Computed values

compound & symmetry & functional & mean Bader basin volume (K) [Å³] & mean Bader basin volume (Ba) [Å³] & mean Bader basin volume (B) [Å³] & mean Bader basin volume (P) [Å³] & mean Bader basin volume (O) [Å³] \\
\hline
KBaBP2O8 & Cc & r2SCAN & 20.3 & 25.6 & 1.1 & 2.9 & 16.5 \\